HfPt2Sn (space group Fm-3m)
functional: LDA
unit cell volume (Z = 4): 277.2 Å³
volume per atom: 17.32 Å³

tetragonal Rb3CrF6 (space group No. 139)
functional: PBE+U
unit cell volume: 395.9 Å³
number of formula units Z: 2

monoclinic NaLa2OsO6 (space group No. 14)
functional: r2SCAN
unit cell volume (20 atoms): 269.0 Å³

monoclinic K2H4PN (space group No. 6)
functional: MACE-MPA-0+D3(BJ) (machine-learned potential)
unit cell volume (Z = 1): 131.9 Å³
volume per atom: 16.48 Å³

PtBi2 (space group P31m)
functional: LDA
unit cell volume (9 atoms): 223.3 Å³
volume per atom: 24.82 Å³

trigonal Y2InAlN4 (space group No. 156)
functional: LDA
unit cell volume: 121.0 Å³
number of atoms in the cell: 8

tetragonal NaMn2GaO4 (space group No. 82)
functional: r2SCAN
unit cell volume: 206.7 Å³
number of formula units Z: 2

rhombohedral PbMgSSe (space group No. 160)
functional: PBEsol
unit cell volume (hexagonal axes): 274.8 Å³
number of formula units Z: 3

α-NaVO3 (space group C2/c)
functional: r2SCAN+U
unit cell volume (Z = 8): 554.0 Å³
volume per atom: 13.85 Å³

rhombohedral MgYScHfO6 (space group No. 146)
functional: LDA
unit cell volume (hexagonal axes, 30 atoms): 350.8 Å³
volume per atom: 11.69 Å³

Lu2S3 (space group R-3c)
functional: MACE-MPA-0 (machine-learned potential)
unit cell volume (hexagonal axes, Z = 6): 711.0 Å³

Rb2LiTlF6 (space group Fm-3m)
functional: r2SCAN
unit cell volume (Z = 4): 613.2 Å³

orthorhombic Na3Fe6Co18SiP14 (space group No. 35)
functional: r2SCAN
unit cell volume: 1021 Å³
number of formula units Z: 2
volume per atom: 12.15 Å³

tetragonal Ti3Al (space group No. 139)
functional: PBE
unit cell volume: 134.0 Å³
number of atoms in the cell: 8
volume per atom: 16.75 Å³

orthorhombic Ga2AlP3 (space group No. 44)
functional: LDA
unit cell volume: 240.2 Å³
number of atoms in the cell: 12

tetragonal ScNi2Si2 (space group No. 139)
functional: PBEsol
unit cell volume: 135.7 Å³
number of formula units Z: 2

cubic Co3Fe (space group No. 221)
functional: revPBE
unit cell volume: 45.39 Å³
number of atoms in the cell: 4

tetragonal Sc2AsPO8 (space group No. 119)
functional: r2SCAN
unit cell volume (24 atoms): 264.6 Å³
volume per atom: 11.02 Å³

cubic CoAsS (space group No. 198)
functional: r2SCAN
unit cell volume (Z = 4): 171.8 Å³

CuAuGe2 (space group Pmn21)
functional: PET-OMat-S (machine-learned potential)
unit cell volume (8 atoms): 145.7 Å³

tetragonal CaWS4 (space group No. 88)
functional: HSE06
unit cell volume (Z = 4): 591.1 Å³

tetragonal Zr3Pt4As4 (space group No. 121)
functional: LDA
unit cell volume: 446.0 Å³
number of formula units Z: 2

tetragonal Sc5C2 (space group No. 88)
functional: r2SCAN
unit cell volume: 2097 Å³
number of formula units Z: 16
volume per atom: 18.72 Å³

orthorhombic Fe2IrPd2Ni3 (space group No. 25)
functional: PBE
unit cell volume: 103.0 Å³
number of formula units Z: 1